Calculated properties

- La4Sb3As (Cmmm): r²SCAN+rVV10 elastic constant (C44) 23.8 GPa, elastic constant (C55) 63.5 GPa, elastic constant (C66) 23.8 GPa
- PbCu3V2O8Cl2 (Ibam): r²SCAN mean on site force constant (Pb) 66 N/m, mean on site force constant (Cu) 186 N/m, mean on site force constant (V) 733 N/m, mean on site force constant (O) 241 N/m, mean on site force constant (Cl) 42 N/m